Calculated properties

compound & symmetry & functional & unit cell volume [Å³] & number of formula units Z \\
\hline
Pb2ZrNbO6 & Fm-3m, No. 225 & PBEsol & 547.6 & 4 \\